Simulation summary

Compound & Space group & Method & Density [g/cm^3] & Energy relative to competing phases [meV per atom] & E_coh per atom [eV/atom] & experiment \\
\hline
tetragonal GeSeS & I4_1/acd, no. 142 & r2SCAN+rVV10 & 3.98 & 12 & 3.62 & GeSeS (β): density = 3.6 g/cm³ (phase obtained by shock compression) \\